Simulation summary

When SrSnTa2O7 in I-4m2, no. 119 is calculated with r²SCAN + SOC (remark: The undoped crystal's own electrons and holes change the coefficient by 10 μV/K or more up to 10¹⁸ per cm³ at 600 K and up to 10¹⁹ at 900 K, and the second set's often at heavier doping and lower temperature too. Those values, of which some even have their sign reversed, hang on the gap, and on giving electrons and holes the same relaxation time. r2SCAN usually makes a gap too narrow. HSE06 gives these bands a gap of 1.33 eV), the undoped Seebeck coefficient (600 K) is -305 μV/K and the undoped Seebeck coefficient (900 K) is -228 μV/K. We ran r²SCAN on PdPt2AgB in P4/mmm, no. 123 and found that its electrons per atom (filled shells, Pd 4d) is 9.3, its band centre from the Fermi level (filled shells, Pd 4d) is -2.85 eV, its electrons per atom (filled shells, Pt 5d) is 9.0, its band centre from the Fermi level (filled shells, Pt 5d) is -3.29 eV, its electrons per atom (filled shells, Ag 4d) is 9.9 and its band centre from the Fermi level (filled shells, Ag 4d) is -3.74 eV. When Pb15TiO17 in Pmm2 is calculated with HSE06, the calculated band gap is 1.93 eV. We ran r²SCAN with HSE06 band edges on a F_O center in Pb2(BO3)Br in P321, no. 150 (remark: further charges may be stable) and found that its transition level above valence band (+1/-1) is 3.36 eV and its transition level below conduction band (+1/-1) is 0.92 eV.